Computed values

r2SCAN+U gives Cu2NiO2 (C2/c) a cv at 298 K of 0.464 J g⁻¹ K⁻¹. DFT-r2SCAN predicts that K6 O5 Pb2 (P-1, No. 2) has a cv at 298 K of 0.405 J g⁻¹ K⁻¹. DFT-r2SCAN predicts that YScSi2O7 (C2) has a cv at 298 K of 0.609 J g⁻¹ K⁻¹. r2SCAN+rVV10 predicts that Bi1 S3 Y1 (P21/m, No. 11) has a cv at 298 K of 0.295 J g⁻¹ K⁻¹. r2SCAN+rVV10 gives As2 K2 Pd1 (Cmcm, No. 63) a cv at 298 K of 0.359 J g⁻¹ K⁻¹. DFT-r2SCAN gives Sr3CoON2 (P4/mmm) a cv at 298 K of 0.415 J g⁻¹ K⁻¹. DFT-r2SCAN predicts that Cu1 Fe1 O3 S1 Sr2 (P4/nmm, No. 129) has a cv at 298 K of 0.462 J g⁻¹ K⁻¹. r2SCAN+U gives Mg14CoVO16 (Pmmm) a cv at 298 K of 0.842 J g⁻¹ K⁻¹. r2SCAN+rVV10 predicts that KCl (potassium chloride) has a cv at 298 K of 0.648 J g⁻¹ K⁻¹. DFT-r2SCAN gives Bi1 F7 Sr1 (P21/m, No. 11) a cv at 298 K of 0.446 J g⁻¹ K⁻¹. r2SCAN+U predicts that Na2Ni(SeO4)2·2H2O (P-1, No. 2) has a cv at 298 K of 0.715 J g⁻¹ K⁻¹. DFT-r2SCAN gives Cu1 La3 O6 (P2/m, No. 10) a cv at 298 K of 0.358 J g⁻¹ K⁻¹. DFT-r2SCAN predicts that 15R-zinc sulfide has a cv at 298 K of 0.461 J g⁻¹ K⁻¹. DFT-r2SCAN predicts that CsInP2O7 (cesium indium pyrophosphate) (P21/c, No. 14) has a cv at 298 K of 0.439 J g⁻¹ K⁻¹. r2SCAN+U gives Fe2 O5 Rb4 (C2/c, No. 15) a cv at 298 K of 0.444 J g⁻¹ K⁻¹. r2SCAN+rVV10 predicts that K3 P2 Sc1 (Ibam, No. 72) has a cv at 298 K of 0.629 J g⁻¹ K⁻¹.